Q: What does r²SCAN+U+rVV10 give for NaCu(SO4)F [C2/c]?
A: The shear elastic modulus is 28 GPa and the elastic modulus is 73 GPa.

Task: estimate the DFT-r2SCAN result for Cs2 F3 H3 Na1 Y1 [R3m].
Answer: shear elastic modulus 16 GPa and elastic modulus 40 GPa

Task: estimate the r²SCAN+U result for Sr2Co(OH)6 [P21/c].
Answer: shear elastic modulus 31.7 GPa, elastic modulus 80.5 GPa, ν 0.27, theoretical density 3.90 g cm⁻³, bulk modulus under hydrostatic loading 58.4 GPa and A^U 0.24

Task: estimate the DFT-r2SCAN result for Co1 Ga2 Se4 [I-4].
Answer: shear elastic modulus 26.6 GPa, elastic modulus 66.4 GPa, ν 0.25, theoretical density 5.10 g cm⁻³, bulk modulus under hydrostatic loading 43.7 GPa and A^U 0.84

Task: estimate the DFT-r2SCAN result for Al1 Au1 Nb2 [I4/mmm].
Answer: shear elastic modulus 44.0 GPa, elastic modulus 122 GPa, ν 0.38, theoretical density 10.1 g cm⁻³, bulk modulus under hydrostatic loading 174 GPa and A^U 20

Q: What does DFT-r2SCAN give for In1 La14 Zn1 [P4/mmm]?
A: The shear elastic modulus is 18.1 GPa, the elastic modulus is 44.4 GPa, the ν is 0.23, the theoretical density is 6.37 g cm⁻³, the bulk modulus under hydrostatic loading is 26.9 GPa and the A^U is 0.70.

Task: estimate the r²SCAN+U result for Ca3 O12 V4 Y1 [Pm].
Answer: shear elastic modulus 104 GPa, elastic modulus 265 GPa, ν 0.27, theoretical density 4.63 g cm⁻³, bulk modulus under hydrostatic loading 194 GPa and A^U 0.10

Q: What does DFT-r2SCAN give for Ca2 Ga1 Sn4 [I4/mmm]?
A: The shear elastic modulus is 22.7 GPa, the elastic modulus is 58.2 GPa, the ν is 0.28, the theoretical density is 5.38 g cm⁻³, the bulk modulus under hydrostatic loading is 42.7 GPa and the A^U is 0.49.

Task: estimate the DFT-r2SCAN result for Al1 Ca1 Ir1 [Pbcm].
Answer: shear elastic modulus 35.5 GPa, elastic modulus 93.5 GPa, ν 0.32, theoretical density 7.10 g cm⁻³, bulk modulus under hydrostatic loading 84.2 GPa and A^U 0.85

Task: estimate the r²SCAN+rVV10 result for B3 F1 N2 O1 [Pnma].
Answer: shear elastic modulus 34 GPa and elastic modulus 84 GPa

Q: What does r²SCAN+rVV10 give for monoclinic arsenic(III) selenide [P21/c]?
A: The shear elastic modulus is 13 GPa and the elastic modulus is 33 GPa.
Experiment gives As2Se3 (amorphous) a shear modulus of 7 GPa (solid-like (unrelaxed) modulus of the glass). Experiment gives As2Se3 (amorphous, glass) a Young's modulus of 18.3 GPa.

Q: What does r²SCAN+U give for Cr2 O6 Ra1 [C2/m]?
A: The shear elastic modulus is 28 GPa and the elastic modulus is 69 GPa.

Task: estimate the DFT-r2SCAN result for As1 Ba1 P1 Ru2 [I4mm].
Answer: shear elastic modulus 46.8 GPa, elastic modulus 120 GPa, ν 0.28, theoretical density 7.15 g cm⁻³, bulk modulus under hydrostatic loading 84.8 GPa and A^U 1.2

Q: What does r²SCAN+U give for O4 Sc1 U1 [P21/c]?
A: The shear elastic modulus is 70.4 GPa, the elastic modulus is 185 GPa, the ν is 0.31, the theoretical density is 7.03 g cm⁻³, the bulk modulus under hydrostatic loading is 155 GPa and the A^U is 2.1.

Q: What does DFT-r2SCAN give for Co3 P1 W2 [P63/mmc]?
A: The shear elastic modulus is 182 GPa, the elastic modulus is 459 GPa, the ν is 0.26, the theoretical density is 13.7 g cm⁻³, the bulk modulus under hydrostatic loading is 321 GPa and the A^U is 0.19.

Q: What does DFT-r2SCAN give for Al1 Fe1 Mn1 S4 [P4122]?
A: The shear elastic modulus is 35.6 GPa, the elastic modulus is 93.2 GPa, the ν is 0.31, the theoretical density is 3.41 g cm⁻³, the bulk modulus under hydrostatic loading is 81.0 GPa and the A^U is 0.69.